Computed values

We ran self-consistent phonons (a learned potential corrected by r2SCAN, on DFT's structure as the potential relaxed it when warm) on CuScS2 (space group P3m1) (temperature: 300) and found that its vibrational free energy F_vib at T = 300 K (SCPH, r²SCAN-corrected ML potential) is -4.9 meV atom⁻¹, its SCPH phonon entropy S_ph(300 K) from an ML potential with an r²SCAN correction is 115.6 J/(mol K), its onset temperature of phonon stability (SCPH, ML potential corrected to r²SCAN) is 0.0 K and its anharmonicity measure σ^A at 300 K without zero-point motion (SCPH, r2SCAN-corrected potential) is 0.29.

We ran self-consistent phonons (a learned potential corrected by r2SCAN, on DFT's structure as the potential relaxed it when warm) on chalcopyrite CdSiAs2 (space group #122) (temperature: 300) and found that its vibrational free energy F_vib at T = 300 K (SCPH, r²SCAN-corrected ML potential) is -18.3 meV atom⁻¹, its SCPH phonon entropy S_ph(300 K) from an ML potential with an r²SCAN correction is 132.8 J/(mol K), its onset temperature of phonon stability (SCPH, ML potential corrected to r²SCAN) is 0.0 K and its anharmonicity measure σ^A at 300 K without zero-point motion (SCPH, r2SCAN-corrected potential) is 0.19. In the lab, it shows a standard entropy of 150.8 J/(mol K).

When Mg8CuAg7Sb8 (space group #5) (temperature: 300) is calculated with self-consistent phonons (a learned potential corrected by r2SCAN+rVV10, on DFT's structure as the potential relaxed it when warm), the vibrational free energy F_vib at T = 300 K (SCPH, r²SCAN-corrected ML potential) is -45.0 meV atom⁻¹, the SCPH phonon entropy S_ph(300 K) from an ML potential with an r²SCAN correction is 972 J/(mol K), the onset temperature of phonon stability (SCPH, ML potential corrected to r²SCAN) is 0.0 K and the anharmonicity measure σ^A at 300 K without zero-point motion (SCPH, r2SCAN-corrected potential) is 0.31.

We ran self-consistent phonons (a learned potential corrected by r2SCAN+rVV10, on DFT's structure as the potential relaxed it when warm) on Li5Nb5Rh5Tl2In3 (space group #160) (temperature: 300) and found that its vibrational free energy F_vib at T = 300 K (SCPH, r²SCAN-corrected ML potential) is -4.4 meV atom⁻¹, its SCPH phonon entropy S_ph(300 K) from an ML potential with an r²SCAN correction is 582 J/(mol K), its onset temperature of phonon stability (SCPH, ML potential corrected to r²SCAN) is 0.0 K and its anharmonicity measure σ^A at 300 K without zero-point motion (SCPH, r2SCAN-corrected potential) is 0.15.